Computed values

compound & space group & functional & worst-axis resistivity scaling figure of merit ρ0 × λ [×10⁻¹⁶ Ω m²] \\
\hline
Hf4ZnGa3 & Pmm2 & DFT-r2SCAN & 28.3 \\
SbSn2Sr & No. 123 & r2SCAN+rVV10 & 14.3 \\
BaGe2Ir2 & No. 139 & DFT-r2SCAN & 41.3 \\
AlLa2Si & No. 11 & DFT-r2SCAN & 194 \\
Au8Cu2Sn & No. 12 & DFT-r2SCAN & 13.2 \\
P3W2 & No. 12 & DFT-r2SCAN & 42.1 \\
Hf4AlC2Bi & P-6m2 & DFT-r2SCAN & 98.9 \\
AsPdY & No. 186 & DFT-r2SCAN & 233 \\